| Formula | Symmetry | System | Functional | Result |
|---|---|---|---|---|
| AgBi2F12(001) | P-1, #2 | F-terminated, with F and BiF beneath | r²SCAN+rVV10 | local moment on the silver atoms nearest the surface 0.60 μ_B |
| tetragonal Ba2CoSi2O7(001) | - | terminated by 2 Ba, with 2 O beneath | r²SCAN+U | local moment on the cobalt atoms nearest the surface 2.52 μ_B |
| Y2Cu(SO4)2(TeO3)2(010) | P-1, #2 | O-terminated, with O and Te beneath | r²SCAN | local moment on the copper atoms nearest the surface 0.69 μ_B |
| GdTe (gadolinium monotelluride) | Fm-3m, #225 | (111) face, terminated by half a layer of Te, with Gd beneath | r²SCAN+rVV10 | local moment on the gadolinium atoms nearest the surface 7.21 μ_B |
| O3-potassium chromite(10-14) | - | O-terminated, with KCr beneath | r²SCAN+U | local moment on the chromium atoms nearest the surface 2.38 μ_B |
| C6H8MnO4 | C2/c | (11-1) surface, ending in H over H and MnHO | r²SCAN+rVV10 | local moment on the manganese atoms nearest the surface 4.02 μ_B |
| CrTaF6(112) | I4/mmm, #139 | terminated by half a layer of F, with F beneath | r²SCAN | local moment on the chromium atoms nearest the surface 3.51 μ_B; local moment on the tantalum atoms nearest the surface 0.03 μ_B |
| GdAg2In(110) | Fm-3m, #225 | GdAg2In-terminated, with GdAg2In beneath | r²SCAN | local moment on the gadolinium atoms nearest the surface 7.16 μ_B |
| antiperovskite Mn3PtN(110) | Pm-3m, #221 | terminated by half a layer of Mn, with MnPtN beneath | r²SCAN | local moment on the manganese atoms nearest the surface 3.83 μ_B |
| Cu5O2(AsO4)2 | P-1 | (111) surface, ending in O over O | r²SCAN | local moment on the copper atoms nearest the surface 0.62 μ_B |